At the r2SCAN meta-GGA level, CaPd5Ga7 (space group Imm2) shows a CIELAB lightness L* of 81, a CIELAB a* of 3, a CIELAB yellow-blue coordinate b* of 4 and a CIE 1976 a,b chroma of 5.

According to r2SCAN meta-GGA, Fe6AlSi5 (space group Immm) has a CIELAB lightness L* of 75, a CIELAB a* of -5, a CIELAB yellow-blue coordinate b* of 4 and a CIE 1976 a,b chroma of 7.

At the r2SCAN meta-GGA level, PtInGa (space group P-62m) shows a CIELAB lightness L* of 88, a CIELAB a* of -2, a CIELAB yellow-blue coordinate b* of 15 and a CIE 1976 a,b chroma of 16.

According to r2SCAN meta-GGA, SrCoZn3 (space group Pm-3m) has a CIELAB lightness L* of 75, a CIELAB a* of 5, a CIELAB yellow-blue coordinate b* of 11 and a CIE 1976 a,b chroma of 12.

At the r2SCAN meta-GGA level, HfTiCoIr (space group F-43m) shows a CIELAB lightness L* of 74, a CIELAB a* of -3, a CIELAB yellow-blue coordinate b* of -2 and a CIE 1976 a,b chroma of 4.

According to r2SCAN meta-GGA, PtRh5Fe4 (space group P4/mmm) has a CIELAB lightness L* of 81, a CIELAB a* of 0.00, a CIELAB yellow-blue coordinate b* of -1 and a CIE 1976 a,b chroma of 1.

At the r2SCAN meta-GGA level, Ca2MgAu4Al3 (space group P-4m2) shows a CIELAB lightness L* of 88, a CIELAB a* of 0.00, a CIELAB yellow-blue coordinate b* of 1 and a CIE 1976 a,b chroma of 1.

At the r2SCAN meta-GGA level, Rh12Sc2P7 (space group P-6) shows a CIELAB lightness L* of 76, a CIELAB a* of -1, a CIELAB yellow-blue coordinate b* of 0.00 and a CIE 1976 a,b chroma of 1.